Formula & Space group & Case & Functional & Remark & Result & experiment \\
\hline
Nb2Pd3 & I4/mmm & - & r2SCAN & - & reflectivity at 450 nm 52 %; reflectivity at 550 nm 62 %; reflectivity at 633 nm 68 %; reflectivity at 650 nm 69 % & - \\
La$_4$C$_2$N$_5$ & C2/m & - & r2SCAN & - & bulk modulus B 143 GPa & - \\
Mg6Cu16Si7 & Fm-3m & gap: HSE06, wavelength: 365, period: 100, width: 30, height: 150 & PBEsol, with independent particles & - & film refractive index at 365 nm 1.72; thin-film extinction coefficient (k) at λ = 365 nm 3.41 & - \\
Ba$_2$BiI & P4/mmm & - & PBEsol & - & mean atomic volume 43 Å3/atom & - \\
Ba$_2$Au$_4$AlGe$_3$ & P-4m2 & - & r2SCAN & - & density of states at the Fermi level with spin-orbit coupling 0.41 per eV per atom & - \\
Eu$_2$GeSe$_4$ & P2$_1$ & - & r²SCAN+rVV10 & - & energy above hull (E$_{hull}$) 23 meV per atom; atomisation energy per atom 4.27 eV/atom; ρ 6.03 g/cm^3 & density 5.86 g/cm³ (α, monoclinic, 296 K, calculated from X-ray cell) \\
LaY$_2$ScP$_4$ & P2/m & - & r2SCAN & - & 46 component of the elastic stiffness tensor in Voigt notation 16.1 GPa & - \\
2H-WS2 & P63/mmc & P on S's site, in the growth that favours it most & r²SCAN+rVV10 with HSE06 band edges & - & formation energy at the VBM for charge state 0 1.19 eV; formation energy at the VBM for charge state -1 1.28 eV & - \\
Mn$_4$SSe$_3$ & Cm & on the lattice of Zn4SSe3 & r²SCAN+rVV10 & - & magnetic moment 2.5 Bohr magnetons per atom & - \\
CdHg$_4$SeTe$_4$ & Imm2 & - & HISS+SOC & - & computed minimum direct energy gap 0.203 eV & - \\
BaLa$_2$O$_4$ & Fd-3m & Cl$_\text{O}$ center, in the growth that favours it most & r²SCAN with HSE06 band edges & further charges may be stable & defect formation energy at mid-gap -0.26 eV & - \\
BaPd$_3$As & P4/nmm & - & r2SCAN & - & ΔE$_f$ -0.7 eV/atom & - \\
Ni(001) on In2O3(110) (bixbyite structure) & - & - & r²SCAN+rVV10 & - & equilibrium interface separation d$_{eq}$ 1.66 Å & - \\
AgSb$_2$Se$_4$ & C2/m & - & r²SCAN+rVV10 & - & density of states at the Fermi level with spin-orbit coupling 0.35 per eV per atom & - \\
ZnAu$_2$F$_8$ & P2$_1$/c & - & r²SCAN shifted to the HSE06 gap & - & static refractive index n(0) 1.71; ion-clamped dielectric constant 2.92; n at 589 nm 1.74; double refraction at long wavelengths 0.247; birefringence at 589 nm 0.268; Abbe's number 32 & - \\
LiSc$_4$Ru$_3$Rh$_3$Sb$_4$ & P-43m & - & r²SCAN+rVV10 & - & mean atomic volume 17 Å3/atom & - \\
La$_2$ZnSe$_4$ & Fd-3m & - & r²SCAN+rVV10 & - & per-axis rms displacement of La atoms from equilibrium at 0 K 0.040 Å; per-axis rms displacement of Zn atoms from equilibrium at 0 K 0.051 Å; per-axis rms displacement of Se atoms from equilibrium at 0 K 0.047 Å & - \\
Ag$_3$TaSe$_2$Te$_2$ & Cmm2 & - & PET-OMAD-S (machine-learned potential) & - & Hill shear modulus 10.83 GPa; Hill-averaged Young's modulus 28.04 GPa; Poisson's ratio (Hill) 0.295; speed of sound (longitudinal, polycrystalline) 2.421 km/s; transverse elastic wave velocity in the polycrystal 1.305 km/s; Debye characteristic temperature from elastic data 139.7 K & - \\
Yb(SeO$_3$)Cl & Pnma & - & r2SCAN & - & chlorine 3p occupation number per atom 5.5; VBM-referenced center of mass of the occupied Cl 3p partial DOS -1.32 eV; oxygen 2p occupation number per atom 4.9; VBM-referenced center of mass of the occupied O 2p partial DOS -2.57 eV & - \\
Ba$_3$La & P-6m2 & - & LDA & - & near-Fermi-level density of states (DOS, window half-width ≈ 0.2 eV) 1.463 states/eV per atom; Fermi velocity averaged over the Fermi surface 2.240 10⁵ m/s & - \\
Cd$_3$Zn$_3$S$_4$Te$_2$ & P3m1 & - & B3PW91 & - & computed band gap 1.7 eV & - \\
beta-copper thiocyanate & P6$_3$mc & Si$_\text{N}$ center & r²SCAN with HSE06 band edges & - & unpaired electron count at charge +1 0.00; unpaired electron count at charge 0 1; unpaired electron count at charge -1 0.00 & - \\
ZrNi$_2$Si$_2$ & I4/mmm & - & r2SCAN & - & 11 component of the elastic stiffness tensor in Voigt notation 282 GPa; 12 component of the elastic stiffness tensor in Voigt notation 108 GPa; 13 component of the elastic stiffness tensor in Voigt notation 148 GPa; 33 component of the elastic stiffness tensor in Voigt notation 293 GPa; 44 component of the elastic stiffness tensor in Voigt notation 106 GPa; 66 component of the elastic stiffness tensor in Voigt notation 93.4 GPa & - \\
Eu$_2$Ru$_2$O$_7$ & Fd-3m & - & r2SCAN & - & electronic density of states at the Fermi level N(E$_F$) 0.99 per eV per atom & - \\